| Crystal | Space group | Theory | Remark | Result |
|---|---|---|---|---|
| BAsO3 | P212121 | r²SCAN | - | ion-clamped dielectric constant 2.86; lowest zone-centre optical mode frequency 49 cm^-1; highest zone-centre vibrational frequency including the LO shift 1396 cm^-1 |
| ScTaSbO6 | P42nm | r²SCAN | has imaginary modes | minimum phonon frequency (negative if imaginary) -548 cm^-1 |